Computed values

Compound  Space group  System  Method  Result
YScAu2Si2  P3m1  at 4 GPa  DFT-PBEsol  density of states within about 0.2 eV of the Fermi energy 0.351 states/eV per atom
CuC10N3H9Cl2  C2  -  r2SCAN+rVV10  electron band mass 19.00 mₑ